Within DFT-HSE06, CoMgIO6 [P312] is found to have a computed band gap of 3.9 eV.

In3AlScYTe6 [C2] (C2 order with 47% unlike pairs) was studied in DFT-HSE06, where its computed band gap equals 1.0 eV.

Cu2PtMn [P4/mmm] was studied in DFT-r2SCAN, where its interband ε_2 at 3 eV equals 13 and its interband ε_2 at 5 eV equals 5.6.

Within r2SCAN+rVV10, AsN (arsenic nitride) [Cm] is found to have an elastic stiffness constant C46 of -1.6 GPa.